Calculations on Au$_2$BaF$_8$ in I422 with r2SCAN yield an avg. Bader charge (Ba) of 1.78 e, an avg. Bader charge (Au) of 1.56 e and an avg. Bader charge (F) of -0.61 e.
With r2SCAN, we obtain for Hf$_4$BSe$_5$ in C2/m an avg. Bader charge (Hf) of 1.92 e, an avg. Bader charge (B) of -2.21 e and an avg. Bader charge (Se) of -1.10 e.
Calculations on In$_2$IrMg$_3$La$_3$ in P$\bar{6}$2m with r2SCAN yield an avg. Bader charge (La) of 1.25 e, an avg. Bader charge (Mg) of 1.30 e, an avg. Bader charge (Ir) of -3.41 e and an avg. Bader charge (In) of -2.12 e.
Calculations on KGaSe$_2$O$_8$ in C2/m with r2SCAN yield an avg. Bader charge (K) of 0.91 e, an avg. Bader charge (Ga) of 2.12 e, an avg. Bader charge (Se) of 3.01 e and an avg. Bader charge (O) of -1.13 e.